Simulation summary

| compound | symmetry | theory | result |
|---|---|---|---|
| Pt2SnSb | Pmma, no. 51 | r2SCAN meta-GGA | Pt 5d partial density of states at the Fermi level per eV per Pt atom 0.30; Sn 5s partial density of states at the Fermi level per eV per Sn atom 0.11; Sn 5p partial density of states at the Fermi level per eV per Sn atom 0.39; Sb 5s partial density of states at the Fermi level per eV per Sb atom 0.090; Sb 5p partial density of states at the Fermi level per eV per Sb atom 0.38 |
| WIrP | Pnma | r2SCAN meta-GGA | W 5d partial density of states at the Fermi level per eV per W atom 0.21; Ir 5d partial density of states at the Fermi level per eV per Ir atom 0.14; P 3p partial density of states at the Fermi level per eV per P atom 0.029 |